Simulation summary

According to LDA, MnGe<sub>4</sub> [Im-3m, no. 229] has a DOS within ~0.4 eV of E<sub>F</sub> of 0.673 states/eV per atom, an electron spin polarization in an energy window around E<sub>F</sub> of 3.59 % and a largest on-site spin moment of 2.306 μ_B.
At the optB88-vdW level, La<sub>4</sub>Au<sub>3</sub>Ge [Pmm2, no. 25] shows a DOS within ~0.4 eV of E<sub>F</sub> of 0.916 states/eV per atom.
At the r²SCAN level, LuAu2 [P6/mmm] shows a DOS within ~0.4 eV of E<sub>F</sub> of 0.531 states/eV per atom.
At the LDA level, a V<sub>Al</sub><sup>0</sup> center (next to 6 Al, 2 Cu and 2 Ir) in TiIrCuAl<sub>6</sub> [P4mm, no. 99] (cell size N<sub>atoms</sub> = 36) shows a DOS within ~0.4 eV of E<sub>F</sub> of 0.462 states/eV per atom.
At the HSE06 level, a neutral Ir vacancy (12-fold site) in Y2HfIr3 [P4/mmm] (24-atom cell) shows a DOS within ~0.4 eV of E<sub>F</sub> of 0.414 states/eV per atom.
At the HSE06 level, Co<sub>6</sub>ZrSi<sub>4</sub> [P-6m2, no. 187] shows a DOS within ~0.4 eV of E<sub>F</sub> of 0.283 states/eV per atom.
At the r²SCAN level, UMo<sub>4</sub>Al<sub>8</sub> [I4/mmm, no. 139] (remark: doubtful: the cell isn't fully relaxed) shows a DOS within ~0.4 eV of E<sub>F</sub> of 0.694 states/eV per atom, an electron spin polarization in an energy window around E<sub>F</sub> of 12.41 % and a largest on-site spin moment of 2.254 μ_B.
At the r²SCAN level, a V<sub>Pt</sub><sup>0</sup> center in BaRhPtIn<sub>2</sub> [P4/nmm, no. 129] (cell size N<sub>atoms</sub> = 30) shows a DOS within ~0.4 eV of E<sub>F</sub> of 0.487 states/eV per atom.
At the r2SCAN+D3(BJ) level, In3B5N6As2 [Pmm2] (remark: doubtful: it relaxed to a cell whose proportions differ from the given one's by over 8%) shows a DOS within ~0.4 eV of E<sub>F</sub> of 0.277 states/eV per atom.
At the PBEsol level, a neutral Y vacancy in Y2IrGa [P4/mmm] (32-atom cell) shows a DOS within ~0.4 eV of E<sub>F</sub> of 0.580 states/eV per atom.
At the HSE06 level, MnRu2Ga [R-3m] (-0.75% biaxial strain in the (10-10) plane) shows a DOS within ~0.4 eV of E<sub>F</sub> of 0.477 states/eV per atom, a largest on-site spin moment of 3.663 μ_B, a strain energy of 2.078 meV atom⁻¹ and a mean in-plane stress (negative in compression) of -3.423 GPa.
At the PBEsol level, an In<sub>Mg</sub> center (site 1 of 2) in Mg<sub>3</sub>Pt<sub>12</sub>Ag [P4/mmm, no. 123] (sublattice concentration 1/6) shows a DOS within ~0.4 eV of E<sub>F</sub> of 0.765 states/eV per atom.
At the r²SCAN level, UCo<sub>4</sub>Sn [F-43m, no. 216] shows a DOS within ~0.4 eV of E<sub>F</sub> of 1.170 states/eV per atom.
According to r²SCAN, C3Si11 [R3m] has a DOS within ~0.4 eV of E<sub>F</sub> of 0.116 states/eV per atom.
At the SG4 level, NbMo<sub>2</sub>RuN<sub>4</sub> [P3m1, no. 156] shows a DOS within ~0.4 eV of E<sub>F</sub> of 0.529 states/eV per atom.
At the LDA level, Nb2VMo [C2] shows a DOS within ~0.4 eV of E<sub>F</sub> of 1.095 states/eV per atom.